compound, symmetry, system, method, remark, result
VW8(100), I4/mmm, 18.8 Å thick layer, optB88-vdW, -, calculated band gap 0.00 eV
CuAlP2S6, R3, -, r2SCAN+rVV10, -, hole mass (in the ab plane) 0.87 m_e; hole mass (along c) 42 m_e
RuIr3, I4/mmm, -, DFT (r2SCAN), -, shear modulus 247 GPa; Young's modulus 606 GPa
Sr2Pd3Cu, P63/mmc, -, DFT (r2SCAN), -, formation energy -0.51 eV/atom
C15 TiCo2, Fd-3m, dilute P impurity, DFT (r2SCAN), it replaces Co; with a chemical potential of 0.0 eV for the replaced atom, heat of solution from its element -1.61 eV
Rb2CdSnTe4, I-42m, -, HSE06+D3, -, formation energy -0.78 eV/atom
Ba5Ga2Al3Sn, P-6m2, -, DFT (r2SCAN), -, bulk modulus 34 GPa
DySBr, Pmmn, at 300 K, r2SCAN+rVV10, -, median speed (heat carriers along the worst direction) 0.70 km/s; median lifetime (heat carriers along the worst direction) 15 ps